Q: What does r2SCAN give for AuGaNi (space group C2/m)?
A: The Ga 4p PDOS per atom integrated over occupied states is 2.4 and the barycentre of the filled part of the Ga 4p band referenced to the Fermi energy is -4.20 eV.

Q: What does r2SCAN give for AgGaGeS$_4$ (space group I$\bar{4}$) (T = 600 K)?
A: The lattice thermal conductivity is 1.2 W m-1 K-1, the lattice thermal conductivity κ$_l$ in the absence of isotopic disorder is 1.2 W m-1 K-1, the lattice thermal conductivity at a grain size of 100 nm is 0.92 W m-1 K-1, the thermal diffusivity of the lattice is 0.69 mm²/s, the C$_V$/V is 1.77 MJ/(m³ K) and the heat-capacity-weighted anharmonic phonon linewidth as a percentage of frequency is 4.8.

Q: What does r2SCAN give for InNb$_{12}$Pd$_3$ (space group Pmmm)?
A: The average QTAIM atomic volume of Nb is 16.7 Å³, the average QTAIM atomic volume of Pd is 20.7 Å³ and the average QTAIM atomic volume of In is 20.3 Å³.

Task: estimate the HSE06 result for CaMg$_{14}$O$_{16}$V (space group Pmmm).
Answer: computed bandgap 2.76 eV

Q: What does r2SCAN+U+rVV10 give for F$_3$InV (space group C2/m)?
A: The F 2p PDOS per atom integrated over occupied states is 5.6 and the band center ε_2p − E$_{VBM}$ of occupied F states is -6.48 eV.

Task: estimate the r2SCAN+rVV10 result for CsS$_4$Y (space group P4/nbm).
Answer: conduction-band density-of-states effective mass 2.3 m₀, CB effective density of states at 300 K 8.9e+19 cm^-3, CB1–CB2 separation 0.34 eV, valence-band hole effective mass 0.51 m₀, hole density-of-states effective mass 1.3 m₀ and N$_V$ (300 K) 3.5e+19 cm^-3

Q: What does r2SCAN give for BaNi5As2 (space group Immm)?
A: The average QTAIM atomic volume of Ba is 22.7 Å³, the average QTAIM atomic volume of Ni is 13.5 Å³ and the average QTAIM atomic volume of As is 16.9 Å³.

Q: What does the study of a defect (r2SCAN, along one configuration coordinate) give for Ge on V's site in Ba2V2O7 (space group P-1)?
A: The full width at half-maximum (FWHM) of the defect-related PL band at 300 K is 0.60 eV and the defect Huang-Rhys factor S is 18.6.